At the DFT (r2SCAN) level, orthorhombic Y₆Ir₅Au in Cmmm shows a formation energy from the elements of -0.87 eV atom⁻¹.

At the DFT (r2SCAN) level, tetragonal CaVNiAs₂ in I4̄m2 shows a formation energy from the elements of -0.79 eV atom⁻¹.

According to rVV10, monoclinic V₄S₂Te₃Se₃ in Pm has a formation energy from the elements of -0.57 eV atom⁻¹.

At the DFT (r2SCAN) level, rhombohedral BaIrPd₂In₄ in R3̄m shows a formation energy from the elements of -0.50 eV atom⁻¹.